DFT results

Formula & Symmetry & Theory & Remark & Result \\
\hline
hexagonal Ga6Fe6Ti & P6/mmm, #191 & r2SCAN meta-GGA & - & net magnetic moment 13.44 μB per formula unit \\
BaFe2S4 & I422 & r2SCAN meta-GGA & - & total magnetic moment 0.00 μB per formula unit \\
IrSbSe4 & C2/m & r2SCAN meta-GGA & - & total spin moment per formula unit 0.00 μB \\
triclinic nickel tungstate & P-1, #2 & HISS & not the ground state & net magnetic moment 2.00 μB/formula unit \\
orthorhombic AuCoSc3 & Fmmm, #69 & r2SCAN meta-GGA & - & magnetic moment 0.00 μB/formula unit \\
tetragonal Al2YTiO6 & I-42m, #121 & PBEsol+U & another spin order may be lower & total magnetic moment per formula unit 1.0 μB \\
WCr2PtN & P4/mmm & WC & - & magnetic moment 0.00 μB/formula unit \\
rhombohedral lead tellurite & R3m, #160 & r2SCAN meta-GGA & - & net magnetic moment 0.00 μB/formula unit \\